We ran r2SCAN on Al<sub>5</sub>P<sub>3</sub>S<sub>3</sub> (space group Pmm2) and found that its calculated band gap is 1.99 eV. When BaAsF<sub>5</sub> (space group Pbcm) is calculated with r2SCAN, the electron mass (along c) is 1.1 m_e, the electron mass (along b) is 1.1 m_e and the electron mass (along a) is 1.3 m_e. We ran r2SCAN on MgRuP (space group P-62m) and found that its colour CIELAB (L*) is 74, its colour CIELAB (a*) is -6, its colour CIELAB (b*) is 8 and its colour CIELAB (C*) is 10. When holes in SrNbO2N (space group Ima2) is calculated with HSE06 with spin–orbit coupling, the Seebeck coefficient at 300 K (doping 1e+18 per cm³) is 572 μV/K, the Seebeck coefficient at 300 K (doping 1e+19 per cm³) is 374 μV/K, the Seebeck coefficient at 300 K (doping 1e+20 per cm³) is 182 μV/K and the Seebeck coefficient at 300 K (doping 1e+21 per cm³) is 39 μV/K.